Formula & Symmetry & System & Method & Result \\
\hline
Co2GeSi & R3 & - & DFT-HSE06 & calculated HOMO-LUMO energy gap ΔE_HL 0.000 eV \\
Cs4Rb2C32Te9 & Pmm2 & - & r²SCAN+rVV10 & heat of formation -0.25 eV per atom \\
tetragonal InCoYLa2 & No. 123 & - & DFT-r2SCAN & mean La Bader volume 26.3 Å³; mean Y Bader volume 20.1 Å³; mean Co Bader volume 21.6 Å³; mean In Bader volume 49.4 Å³ \\
rhombohedral InAuPtBa & No. 160 & - & DFT-r2SCAN & n(Ba 5p) per atom summed over filled states 6.0; barium 5p band centre (filled states only, Fermi level at zero) -13.87 eV; n(Pt 5d) per atom summed over filled states 9.3; platinum 5d band centre (filled states only, Fermi level at zero) -2.88 eV; n(Au 5d) per atom summed over filled states 9.7; gold 5d band centre (filled states only, Fermi level at zero) -4.79 eV \\
orthorhombic GaRh3Mg2 & No. 65 & - & DFT-r2SCAN & shear modulus of elasticity 82 GPa; elastic modulus (E) 208 GPa \\
orthorhombic AgSb5O13 & No. 63 & evaluated at temperature T = 600 K & DFT-r2SCAN & lattice thermal conductivity κ_L in the a direction 2.4 W/m-K; phonon thermal conductivity along b 1.9 W/m-K; c-axis lattice thermal conductivity 1.4 W/m-K \\
hexagonal Pt2La & No. 191 & - & DFT-r2SCAN & total spin magnetization with SOC 0.00 μB per formula unit \\
Bi2Se3/MoS2 bilayer & - & - & HSE06 with r²SCAN's spin-orbit shift & calculated energy gap of MoS2 2.07 eV; calculated energy gap of Bi2Se3 0.915 eV \\
Cr7TiO12 & P1 & - & r²SCAN+U & energy above hull (E_hull) 11 meV per atom; density 5.09 g/cm3 \\
monoclinic TaScS4 & No. 12 & - & DFT-HSE06 & calculated direct gap E_g^dir 0.65 eV; calculated band-gap energy (incl. SOC) 0.61 eV; calculated direct gap E_g,dir with spin-orbit coupling included 0.61 eV \\
rhombohedral ordered Sr2Ge0.5Si0.5 & No. 166 & - & DFT-r2SCAN & C11 55.0 GPa; C12 15.8 GPa; C13 20.6 GPa; C33 50.1 GPa; C44 24.4 GPa; C14 6.8 GPa \\
NaNbO3/BaSn0.75Ti0.25O3 on KNbO3(001) & - & - & a dielectric-dependent hybrid + spin-orbit coupling & VBO (NaNbO3 relative to BaSn0.75Ti0.25O3) 0.567 eV; calculated energy gap of NaNbO3 3.13 eV; calculated energy gap of BaSn0.75Ti0.25O3 4.71 eV \\